Simulation summary

When Mg5Ga2Sn in P4/mmm is calculated with r2SCAN, the cell volume V is 163.1 Å³ and the number of atoms in the cell is 8.
When ZnAg$_{2}$SiO$_{4}$ in Pc, #7 is calculated with SevenNet-0 (machine-learned potential), the cell volume V (Z = 2) is 217.2 Å³ and the volume per atom is 13.58 Å³.
When Ge$_{2}$HfTiO$_{6}$ in Amm2, #38 is calculated with LDA+U, the cell volume V is 252.3 Å³ and the number of formula units Z is 2.
When WN$_{2}$ in P6$_{3}$/mmc, #194 is calculated with r2SCAN, the cell volume V (Z = 2) is 56.92 Å³.